Computed values

formula  symmetry  functional  cell volume per atom [Å3/atom]
TaRh  P4/mmm  GGA-PBEsol  15.4